Simulation summary

Compound	Space group	Case	Method	Remark	Result
TaS₂(0001) (P6₃/mmc)/Al₅C₃N(0001) (P6₃/mmc) interface	-	-	r2SCAN+rVV10	this method failed a lab check: work of separation	ideal work of separation 1.19 J/m2
NaMn₃Cl₈	C2/m, #12	-	r2SCAN+rVV10	without scattering by electrons or spins	r2SCAN phonon thermal conductivity in the a direction at room temperature from Boltzmann transport theory 1.48 W/mK; phonon thermal conductivity along b at room temperature from r²SCAN Boltzmann transport calculations 2.23 W/mK; κL,c(300 K) from DFT (r2SCAN) + phonon BTE 0.96 W/mK; Tr(κL)/3 of the isotopically pure material at room temperature (BTE, r2SCAN functional) 1.45 W/mK; lattice contribution to the thermal conductivity at room temperature, maximized over direction (Boltzmann equation, r2SCAN functional) 2.23 W/mK
CsMgPuF₆	Imma, #74	-	r²SCAN	-	conduction-band density-of-states effective mass 23 m₀; conduction-band effective DOS at room temperature 2.8e+21 cm⁻³; CB1–CB2 separation within the CBM spin channel 0.00 eV; E_CBM(opposite spin) − E_CBM 1.64 eV; hole DOS effective mass 29 m₀; valence band effective density of states Nv at room temperature 4e+21 cm⁻³
TiSnS₂	P3m1, #156	-	r2SCAN+rVV10	-	monolayer thickness between outermost atomic centers 5.42 angstrom; relaxation strain of the exfoliated layer 0.9 %; interlayer distance in the bulk crystal 8.37 angstrom; minimum interatomic separation between neighbouring layers 3.41 angstrom
LaRhGe3	I4mm	(100) surface	RPBE	-	ΔE_CO* (RPBE) -1.313 eV
CdZr2O5	Cmcm	-	HSE	without LO-TO splitting	highest Γ-point phonon frequency 719 cm⁻¹
Sr2Ir12Si7	P-6	-	r²SCAN	-	Sr 4d PDOS at EF (states/eV/Sr atom) 0.21; Ir 5d PDOS at EF (states/eV/Ir atom) 0.45; Si 3p PDOS at EF (states/eV/Si atom) 0.17
boron carbide	Cm, #8	-	r²SCAN	-	conduction-band density-of-states effective mass 1.8 m₀; conduction-band effective DOS at room temperature 6.1e+19 cm⁻³; CB1–CB2 separation 0.38 eV; mh 0.58 m₀; hole DOS effective mass 0.64 m₀; valence band effective density of states Nv at room temperature 1.3e+19 cm⁻³